## GaAl3As2PSb (space group Cm, monoclinic)
r²SCAN+D3(BJ) results
volume: 23.4 Å³ per atom

## CsZn2BO3Cl2 (space group R32, rhombohedral), (0001) in-plane biaxial strain of -1.5%
DFT-HSE06 results
lowest zone-center optical phonon frequency (negative if imaginary): 35.06 cm-1

## ZnSnAs2 (space group I-42d, tetragonal), temperature: 300
Boltzmann equation in PET-MAD, on a structure that the potential relaxed and DFT didn't results
mean phonon thermal conductivity κph at 300 K from the Peierls-Boltzmann equation with a learned interatomic potential: 18.13 W/m·K
highest principal lattice thermal conductivity at 300 K from the Peierls–Boltzmann equation with a machine-learned force field: 18.34 W/m·K
lattice thermal conductivity along the least conductive direction at 300 K (BTE, machine-learned potential): 17.72 W/m·K
ratio of maximum to minimum directional lattice thermal conductivity at 300 K from the Boltzmann transport equation with a machine learning interatomic potential: 1.03
average isotopically pure lattice thermal conductivity at 300 K (BTE, machine-learning potential): 18.67 W/m·K
average phonon broadening relative to mode frequency at 300 K from the BTE with a machine-learning force field: 0.89 %
measured: thermal conductivity 7.4 W/(m K) (298 K)

## Sr2PdAlO6 (space group R-3m, rhombohedral)
DFT-r2SCAN results
shortest Al–O distance: 1.87 Å
shortest Pd–O distance: 1.96 Å
shortest Sr–O distance: 2.68 Å

## RbNaCaH4 (space group I4mm, tetragonal)
PET-MAD-S 1.6 (machine-learned potential) results
lowest zone-center optical phonon frequency (negative if imaginary): -153.4 cm-1

## Mn3Ir (space group P63/mmc), (10-13) surface
DFT-r2SCAN results
work function: 4.21 eV

## Zn2CoTeO6 (space group C2/c, monoclinic), (100) face
r²SCAN+U results
E_ads(H) on an anion: 0.23 eV

## CaHfPt2 (space group Fm-3m, cubic)
DFT-r2SCAN results
D_calc: 13.34 g/cc
ΔE vs. competing phases: 175 meV atom⁻¹
atomization energy per atom: 5.89 eV/atom
density of states at the Fermi level: 0.50 per eV per atom

## HfZn (space group Pm-3m, cubic)
DFT-r2SCAN results
5d-projected electron count per Hf site in the occupied bands: 3.6
occupied Hf 5d band centre relative to EF: -1.98 eV
3d-projected electron count per Zn site in the occupied bands: 9.9
occupied Zn 3d band centre relative to EF: -7.43 eV

## HfTaTi2O8 (space group C2/m, monoclinic)
PET-OMat-S (machine-learned potential) results
remark: without LO-TO splitting
maximum zone-center phonon frequency (no LO-TO splitting): 740 cm-1

## AlB2-type YSi2 (11-20) contact to cubic K2O (111)
r²SCAN+rVV10 with HSE06 band edges results
remark: this method failed a lab check: a barrier's change between two metals on one substrate
n-type SBH: 2.53 eV
p-type SBH: 0.68 eV

## Sc2Se3 (space group P21/m, monoclinic)
PET-OMAD-S (machine-learned potential) results
bulk elastic modulus: 37 GPa